film of crystalline Ir3Mo on HfO2, interfacial oxygen 4.5 nm⁻² / r2SCAN with HSE06 band edges (remark: a learned potential made the glass; doubtful) / hole barrier 2.547 eV
film of Pt3Sc on Al2O3 / r2SCAN with HSE06 band edges (remark: a learned potential made the glass; doubtful) / hole barrier 3.73 eV